Computed values

GGA-PBEsol predicts that PbPt8 (I4/mmm) has a unit-cell volume (18 atoms) of 283.9 Å³.
vdW-DF3-opt1 gives CrV (Imma) a unit-cell volume (8 atoms) of 95.83 Å³.
GGA-PBEsol gives BiAgSeS (P2/m) a unit-cell volume of 180.7 Å³ and a number of atoms in the cell of 8.
HSE predicts that TaTlO3 (Fd-3m) has a unit-cell volume of 1212 Å³ and a number of atoms in the cell of 80.
r²SCAN predicts that Ir2La2O7 (Fd-3m) has a unit-cell volume (88 atoms) of 1156 Å³.
GGA-PBEsol predicts that Sn4PdSr (Cmcm) has a unit-cell volume of 603.7 Å³, a number of formula units Z of 4 and a volume per atom of 25.16 Å³.
HSE gives GaAl3As3Sb (Cm) a unit-cell volume of 779.4 Å³ and a number of formula units Z of 4.
r²SCAN gives NiAg4O (I4/mmm) a unit-cell volume of 179.2 Å³ and a number of atoms in the cell of 12.